DFT results

Q: What does r2SCAN give for a single tantalum impurity atom in B20 MnGe (remark: it replaces Mn; with a chemical potential of -0.31 eV for the replaced atom)?
A: The enthalpy of dissolution of the solute from its elemental form is -0.40 eV.

Q: What does r2SCAN give for a single aluminum impurity atom in rock-salt ScSe (remark: it replaces Se; with a chemical potential of -3.57 eV for the replaced atom)?
A: The enthalpy of dissolution of the solute from its elemental form is -0.63 eV.

Q: What does r2SCAN give for a single copper impurity atom in orthorhombic W2C (Pbcn, no. 60) (remark: it replaces W; with a chemical potential of 0.0 eV for the replaced atom)?
A: The enthalpy of dissolution of the solute from its elemental form is 1.35 eV.

Task: estimate the r²SCAN+rVV10 result for a single niobium impurity atom in 1T-TiSe2 (P-3m1, no. 164) (remark: it replaces Ti; with a chemical potential of -3.91 eV for the replaced atom).
Answer: enthalpy of dissolution of the solute from its elemental form -2.82 eV

Q: What does r2SCAN give for a single copper impurity atom in hexagonal ScRh6P4 (P-6, no. 174) (remark: it replaces Rh; with a chemical potential of -0.95 eV for the replaced atom)?
A: The enthalpy of dissolution of the solute from its elemental form is 0.11 eV.

Task: estimate the r2SCAN result for a single silicon impurity atom in B2 FeRh (remark: it replaces Fe; with a chemical potential of -0.46 eV for the replaced atom).
Answer: enthalpy of dissolution of the solute from its elemental form -1.83 eV

Q: What does r2SCAN give for a single silicon impurity atom in Ir (remark: it replaces Ir)?
A: The enthalpy of dissolution of the solute from its elemental form is -0.46 eV, the solution energy E_sol at solute saturation is 1.24 eV, the ΔV is -1.8 Å³ per solute atom and the strongest impurity–vacancy binding energy (vacancy on a neighbouring site) is 0.05 eV.

Task: estimate the r2SCAN result for a single gallium impurity atom in tetragonal Pt2Si (remark: it replaces Si; with a chemical potential of -1.88 eV for the replaced atom).
Answer: enthalpy of dissolution of the solute from its elemental form -1.50 eV